DFT results

MgPt2Zn3Si2 [P3m1] was studied in DFT (r2SCAN), where its plasma frequency equals 4.72 eV, its rms Fermi velocity ⟨v_F²⟩^(1/2) equals 7.68 ×10⁵ m/s, its ρ_0λ product equals 18.8 ×10⁻¹⁶ Ω m², its minimum plasma energy ħω_p equals 2.67 eV, its ω_p,max equals 5.47 eV and its ρλ product along the best axis equals 14.5 ×10⁻¹⁶ Ω m².